| Formula | Symmetry | System | Theory | Result |
|---|---|---|---|---|
| orthorhombic La₅Co₂Al₂ | Pbam, No. 55 | - | r²SCAN | bulk modulus 49 GPa |
| CaNi2(VO)2(PO4)4 | Pmc21 | - | HSE | calculated least direct gap 2.32 eV |
| (010) triclinic C₂₈H₂₂CuN₈O₆ surface | P1̄, No. 2 | terminated by half a plane of H, with H beneath, from the bulk band edges | HSE | surface electron affinity 2.45 eV |
| Fe2VO5 | C2/c | - | r2SCAN+U | largest atomic moment 3.86 μB; magnetisation 0.00 T; lead of parallel spins over the best other order -101 meV per magnetic atom |
| orthorhombic SrIrPt | Imma, No. 74 | - | r²SCAN | calculated band gap with spin-orbit coupling 0.00 eV |
| delafossite CuFeO₂ | - | gap: HSE06, wavelength: 589, thickness: 100 | r2SCAN+U with independent particles and HSE06's gap | absorption coefficient at 589 nm 9.75 per μm; limiting solar efficiency of a film 100 nm thick 17.4 %; electronic permittivity by independent particles 6.25 |
| tetragonal Ca₂AgGa | P4/mmm, No. 123 | - | PET-OMat-S (machine-learned potential) | lowest optical phonon at the zone centre (negative if imaginary) 41.57 cm⁻¹ |
| monoclinic Ta₈Nb₂Pd | C2/m, No. 12 | uniaxial strain ∥ [010]: -0.8% | SevenNet-0 (machine-learned potential) | volume 18.0 Å³ per atom |